DFT results

formula  space group  method  remark  speed of sound (shear waves, polycrystal) [km/s]  Debye temperature (elastic) [K]
FeMn₃Pt₄  I4/mmm  DFT (PBEsol)  not the ground state  2.216  306.3